DFT results

formula; symmetry; case; theory; remark; result
boron nitride (BN); P63/mmc; Ag diffusing interstitially, hexagonal, +1 charge state; hybrid DFT (HSE06); -; barrier to migration along the (0 0 1) plane 0.04 eV
ZnTe; -; Pd migration by the interstitial mechanism, zinc-blende, charge 0; RPA+ on HSE06's orbitals; this method missed its lab check; 3D migration barrier 0.20 eV